Simulation summary

| crystal | space group | method | result |
|---|---|---|---|
| In2 Ir1 Rh1 | Fm-3m | r²SCAN | unit cell volume 265.8 Å³; number of formula units Z 4 |
| HT-clinoenstatite magnesium metasilicate | - | r²SCAN | unit cell volume 430.4 Å³; number of formula units Z 8 |
| NaZnGa3As2Se2 | P3m1 | r²SCAN | unit cell volume (Z = 1) 207.5 Å³; volume per atom 23.05 Å³ |
| B1 strontium telluride | - | PBE | volume of the unit cell 301.3 Å³; number of formula units Z 4 |